Computed values

Cu2ScSb2O4Se2 in I4/mmm; r2SCAN+rVV10; states at Fermi level with spin-orbit coupling: 0.17 per eV per atom
Ir2ZnB in P6_3/mmc; r2SCAN; states at Fermi level with spin-orbit coupling: 0.35 per eV per atom; cohesive energy with spin-orbit coupling: 5.38 eV/atom
CrAuAl2 in P4/mmm; r2SCAN; states at Fermi level with spin-orbit coupling: 0.33 per eV per atom
Sr2Bi4Sb in Fmmm; r2SCAN+rVV10; states at Fermi level with spin-orbit coupling: 0.49 per eV per atom
Ca2Sc2Sb2O in I4/mmm; r2SCAN; states at Fermi level with spin-orbit coupling: 0.48 per eV per atom
Ce2BiON in I-4m2; r2SCAN; states at Fermi level with spin-orbit coupling: 0.48 per eV per atom
Bi3O2(PO4)2 in P-1; r2SCAN; states at Fermi level with spin-orbit coupling: 0.26 per eV per atom
BaThTe4 in C2/m; r2SCAN+rVV10; states at Fermi level with spin-orbit coupling: 0.09 per eV per atom
Ce2CrIrP2O2 in P-4m2; r2SCAN; states at Fermi level with spin-orbit coupling: 0.69 per eV per atom
Pd9AuZn2 in P4/mmm; r2SCAN; states at Fermi level with spin-orbit coupling: 0.94 per eV per atom
Pd2InBi in Pbcm; r2SCAN; states at Fermi level with spin-orbit coupling: 0.41 per eV per atom
Sc2WRu5Si2 in P4/mbm; r2SCAN; states at Fermi level with spin-orbit coupling: 0.10 per eV per atom; cohesive energy with spin-orbit coupling: 6.19 eV/atom